{"compound": "Ni5Mn", "space_group": "Cmmm, #65", "method": "optB86b-vdW", "net moment per formula unit [μB]": 6.06}
{"compound": "Ba(BF4)2", "space_group": "C2/m", "method": "HSE06", "net moment per formula unit [μB]": 0.00}
{"compound": "Zn2SrO3", "space_group": "Immm, #71", "method": "r2SCAN+rVV10", "net moment per formula unit [μB]": 0.00}
{"compound": "MnGeO4", "space_group": "Cmmm, #65", "method": "r2SCAN+U", "net moment per formula unit [μB]": 0.00}